Computed values

r²SCAN run on LiCaPb [P-6m2] finished: hull distance = 0.0 meV/atom, cohesive energy per atom = 2.76 eV per atom, D(E_F) = 0.33 per eV per atom, γ_bare = 2.31 mJ/(mol K²), D_calc = 5.45 g/cm^3, formation energy E_f calculated with spin–orbit coupling (SOC) = -0.625 eV per atom
r²SCAN run on La2Cu2SnSi [P-6m2] finished: hull distance = 30 meV/atom, cohesive energy per atom = 4.57 eV per atom, D(E_F) = 0.38 per eV per atom, γ_bare = 5.40 mJ/(mol K²), D_calc = 6.51 g/cm^3, formation energy E_f calculated with spin–orbit coupling (SOC) = -0.640 eV per atom